Calculated properties

TaNbC2 (P-6m2), at 10 GPa; PBEsol+DMFT; γ 3.384 mJ/(mol K²)
Ti2AlN (P63/mmc), +1% biaxial strain in the (0001) plane; PBEsol+DMFT; γ 5.428 mJ/(mol K²); vs experimental value: unstrained Ti2AlN (MAX phase, P63/mmc): Sommerfeld coefficient 5.92 mJ/(mol K²) (low-temperature heat capacity)